{"formula": "AuGaTe2", "sg": "I-42d", "xc": "PBEsol+SOC", "bulk modulus [GPa]": 55}
{"formula": "Nb3Cu4Si4", "sg": "Immm", "xc": "DFT-r2SCAN", "reflectance (450 nm) [%]": 49, "reflectance (550 nm) [%]": 50, "reflectance (633 nm) [%]": 50, "reflectance (650 nm) [%]": 49}
{"formula": "Ra2PdO3", "sg": "Immm", "xc": "DFT-HSE06", "calculated band gap [eV]": 1.5}
{"formula": "CuBeGaSe3", "sg": "Cm", "case": "missing copper atom (VCu), at the allowed chemical potentials that minimize its formation energy", "xc": "r²SCAN with HSE06 band edges", "remark": "further charges may be stable", "formation energy with Fermi level in mid gap [eV]": -0.53}
{"formula": "K3CaHP2O8", "sg": "C2/m", "xc": "DFT-r2SCAN", "electrons per atom (filled shells, K 3p)": 6.0, "band centre from the valence band top (filled shells, K 3p) [eV]": -11.40, "electrons per atom (filled shells, H 1s)": 0.4, "band centre from the valence band top (filled shells, H 1s) [eV]": -7.42, "electrons per atom (filled shells, P 3p)": 1.1, "band centre from the valence band top (filled shells, P 3p) [eV]": -4.54}
{"formula": "TaPt3Se6Te2", "sg": "P3m1", "case": "neutral Te-on-Pt antisite (site 3 of 3), 36-atom cell", "xc": "rVV10", "density of states within about 0.4 eV of the Fermi level [states/eV per atom]": 0.442}
{"formula": "Cr2MnC", "sg": "Cmcm", "xc": "DFT-r2SCAN", "resistivity times mean free path along worst axis [×10⁻¹⁶ Ω m²]": 41.3}
{"formula": "ScTiPd6", "sg": "P4/mmm", "case": "+2% biaxial strain in the (001) plane, other dimensions held", "xc": "DFT-r2SCAN", "mean distance to the nearest neighbour [Å]": 2.781, "shortest distance from Ti to its first shell of neighbours [Å]": 2.762, "longest distance from Ti to its first shell of neighbours [Å]": 2.840}
{"formula": "Ag2BiGaS4", "sg": "Pmn21", "xc": "DFT-r2SCAN", "nearest neighbours (Ga–S) [Å]": 2.25, "nearest neighbours (Ag–S) [Å]": 2.54, "nearest neighbours (Bi–S) [Å]": 2.60}
{"formula": "Zr5Co2Rh", "sg": "I4/mcm", "xc": "DFT-r2SCAN", "electrons per atom (filled shells, Zr 4d)": 3.1, "band centre from the Fermi level (filled shells, Zr 4d) [eV]": -2.03, "electrons per atom (filled shells, Co 3d)": 7.9, "band centre from the Fermi level (filled shells, Co 3d) [eV]": -1.94, "electrons per atom (filled shells, Rh 4d)": 8.3, "band centre from the Fermi level (filled shells, Rh 4d) [eV]": -3.11}
{"formula": "Ca2Hg6S5Se3", "sg": "P3m1", "xc": "DFT-r2SCAN", "formation energy [eV/atom]": -0.7}
{"formula": "γ-tellurium dioxide", "xc": "DFT-r2SCAN", "mean Bader charge (Te) [e]": 2.44, "mean Bader charge (O) [e]": -1.22}